With DFT-r2SCAN, we obtain for La₂MnIr₂ in No. 71 an E_above_hull of 4 meV atom⁻¹, a crystal binding energy relative to isolated atoms of 5.73 eV/atom, a density of states at the Fermi level of 0.69 per eV per atom, a bare Sommerfeld coefficient of 8.15 mJ/(mol K²), a D_calc of 10.7 g/cm^3 and a spin-orbit-corrected formation energy per atom of -0.648 eV/atom.